We ran PET-MAD corrected by r²SCAN, by thermodynamic integration on monoclinic yttrium zirconium nitride (YZr4N4) (C2/m) and found that its melting temperature is 2629 K, its enthalpy of fusion from a DFT-corrected potential is 386.1 kJ/mol and its relative volume change upon melting from a DFT-corrected interatomic potential is 14.1 %.